{"formula": "trigonal Rb₂LiCoH₆", "sg": "No. 164", "xc": "r2SCAN", "nearest-neighbour Co–H distance [Å]": 1.56, "nearest-neighbour Li–H distance [Å]": 1.94, "nearest-neighbour Rb–H distance [Å]": 2.93}
{"formula": "orthorhombic RuSbTe", "sg": "No. 31", "xc": "r2SCAN", "stiffness coefficient c44 [GPa]": 106, "stiffness coefficient c55 [GPa]": 57.7, "stiffness coefficient c66 [GPa]": 87.2}
{"formula": "triclinic CuSn(SO₄)₂", "sg": "No. 2", "xc": "r2SCAN", "stiffness coefficient c45 [GPa]": 4.3, "stiffness coefficient c46 [GPa]": 1.6, "stiffness coefficient c56 [GPa]": 8.2}
{"formula": "orthorhombic Nb₅Ir", "sg": "No. 65", "case": "(021) surface plane", "xc": "r2SCAN", "work function Φ [eV]": 3.72}